r2SCAN+D3(BJ) gives Hf2TaSe6 [R-3, no. 148] a density of states N(E) averaged over approximately E_F ± 0.2 eV of 0.403 states/eV per atom.
DFT-r2SCAN predicts that Ba2Ge3Si [Fmmm] has a shortest Ge–Si distance of 2.42 angstrom and a shortest Ba–Ge distance of 3.49 angstrom.
r2SCANh+SOC predicts that B substituting for Ga (site 2 of 2) in Ga3AlP2Sb2 [Cmm2] (1 in 12) has a calculated maximum gap around the Fermi energy of 0.890 eV and a calculated E_LUMO − E_HOMO of 0.890 eV.
r2SCAN with HSE06 band edges gives a PdGe contact to diamond(111) (remark: this method failed its lab check) an n-SBH of 4.27 eV and a p-SBH of 1.03 eV.
r2SCAN+rVV10 predicts that Y2SiO5(001) covered by TiAl(101) (remark: this method failed its lab check) has an ideal work of separation (W_sep) of 1.19 J/m2, a metal–substrate work of adhesion W_a (not exceeding 2σ_metal) of 1.19 J/m2 and a wetting angle of 115 degrees.
r2SCAN+rVV10 with HSE06 band edges gives S on Se's site in Ge4Se3S [P-1] (site 2i at 0.3 0.81 0.85, in the growth that favours it most) a defect formation energy of the 0 charge state for E_F at the valence band edge of 0.00 eV.
DFT-r2SCAN predicts that Sc3Ga4 [I4/mmm] has a formation enthalpy of -0.6 eV per atom.
DFT-r2SCAN gives HfZrBi [Pnma, no. 62] an average Hf Bader charge of 0.56 e, an average Zr Bader charge of 0.94 e and an average Bi Bader charge of -1.49 e.
DFT-HSE06 gives Zr on La's site in amorphous La2Si2O7 (mean over sites) (remark: this method failed its lab check; a learned potential made the glass) an E(+/0) - E_VBM of 4.86 eV, an E_CBM - E(+/0) of 0.98 eV, an E(0/-) - E_VBM of 4.90 eV, an E_CBM - E(0/-) of 0.93 eV, an E(+/-) - E_VBM of 4.88 eV and an E_CBM - E(+/-) of 0.95 eV.
MACE-MPA-0 (machine-learned potential) predicts that ZrCoCu4 [F-43m, no. 216] has a longitudinal acoustic velocity (polycrystalline average) of 5.309 km s⁻¹, a polycrystalline shear wave velocity of 2.765 km s⁻¹ and a Debye temperature Θ_D from the average sound velocity of 389.0 K.
DFT-HSE06 predicts that the Cd2SnSiAs4(001) surface [I-4, no. 82] (a half layer of As termination above CdSi, from the bulk band edges) has a CBM depth below vacuum of 4.6 eV.
r2SCAN+rVV10 shifted to the HSE06 gap gives UHSe2 [R3m] a refractive index perpendicular to the c axis at 589 nm of 3.21 and a n (E ∥ c, λ = 589 nm) of 3.13.
DFT-r2SCAN gives the (10-17) surface of calcite-type ScBO3 [R-3c] (ending in half a plane of ScO2 over BO) a height of occupied surface states above the valence-band maximum (VBM) of 0.79 eV, an energy of the lowest unoccupied surface state below the CBM of 0.72 eV and a direction-averaged surface stress (tensile positive) of -0.9 N/m.
DFT (LDA) predicts that Nb2Ta [C2/m, no. 12] (ε_[100] = +1%, uniaxial) has a density of states N(E) averaged over approximately E_F ± 0.2 eV of 1.384 states/eV per atom, an average Fermi velocity of 4.821 10⁵ m/s, an elastic strain energy of 0.421 meV per atom and a tension-positive uniaxial stress of 1.000 GPa.
DFT-r2SCAN predicts that VSbO4 [I41md] has a cell volume per atom of 11 A^3/atom.
DFT-r2SCAN predicts that Sc2CoGa [Fm-3m, no. 225] has a CIE L* of 76, a CIE a* of 0.00, a CIELAB b* of 1 and a CIELAB chroma of 1.
DFT-r2SCAN gives EuAcMg2 [P4/mmm, no. 123] a formation enthalpy of -0.1 eV per atom.
DFT-r2SCAN predicts that BaAu2Si [I41/amd] has a formation enthalpy of -0.6 eV per atom.
r2SCAN+rVV10 predicts that the (102) surface of InSeS [P21/c] has a surface electron affinity (semilocal DFT) of 4.61 eV and a surface ionization potential (semilocal DFT) of 6.08 eV.
DFT-r2SCAN gives Ca3Mg9Pd2 [Immm] a CIE L* of 91, a CIE a* of 0.00, a CIELAB b* of 7 and a CIELAB chroma of 7.
r2SCAN with spin–orbit coupling gives electron carriers in α-YSF [P4/nmm, no. 129] a (S²σ/τ)_max at T = 300 K of 3.2 ×10¹⁰ W/(m K² s), a (S²σ/τ)_max at T = 600 K of 8.8 ×10¹⁰ W/(m K² s) and a (S²σ/τ)_max at T = 900 K of 16 ×10¹⁰ W/(m K² s).
HSE06 with spin–orbit coupling predicts that positive charge carriers (holes) in LiBaAlF6 [P21/c, no. 14] (remark: The holes are so heavy that they may hop rather than move in bands, which the calculation assumes) has a Seebeck coefficient (1e+18 cm⁻³ doping, 600 K) of 902 uV/K, a Seebeck coefficient (1e+19 cm⁻³ doping, 600 K) of 704 uV/K, a Seebeck coefficient (1e+20 cm⁻³ doping, 600 K) of 505 uV/K and a Seebeck coefficient (1e+21 cm⁻³ doping, 600 K) of 307 uV/K.
r2SCAN-L predicts that AuCuAl [P3m1, no. 156] has a calculated band gap E_g of 0.0 eV.
r2SCAN+rVV10 gives Ag2CdI2Br2 [Pmn21, no. 31] an E_hull of 77 meV per atom, a cohesion energy of 2.46 eV per atom, a volumetric mass density of 5.21 g/cm³ and a formation enthalpy with spin-orbit coupling of -0.516 eV per atom.